Computed values

Mn2FeIr2CoAl2 (P-4m2) by PBEsol+SOC (remark: another spin order may be lower) → net moment per formula unit 7.02 μB
C3H10Cu2N14 (P-1) by r2SCAN+rVV10 → total spin moment 0.00 μB per formula unit
NaCl-type scandium monoxide by DFT-r2SCAN → total spin moment 0.00 μB/formula unit
Ca3Ru2Au (P4/mmm) by DFT (LDA) (remark: doubtful; another spin order may be lower) → net magnetic moment per f.u. 1.85 μB
Sc4C2S (R-3m) by DFT-r2SCAN (remark: the magnetic order is undecided) → total magnetic moment 0.38 μB/formula unit
Zr4NbC5 (I4/m) by DFT-r2SCAN → total magnetic moment 0.00 μB/formula unit
KFeF3 (P4/mmm) by DFT-r2SCAN → net magnetic moment per f.u. 0.00 μB
Pb2CrO5 (C2/m) by r2SCAN+rVV10 → magnetic moment 0.00 μB per formula unit
CaSn8 (R-3m) by DFT-r2SCAN → magnetic moment 0.00 μB/formula unit
Mg2Ti3N5 (R-3m) by DFT-r2SCAN → magnetic moment 0.00 μB per formula unit
cobalt chromate (CoCrO4) (Cmcm) by DFT-r2SCAN → magnetic moment 0.00 μB per formula unit
Gd2Zn2Cu (C2/m) by DFT-HSE06 (remark: another spin order may be lower) → magnetic moment per formula unit 15.39 μB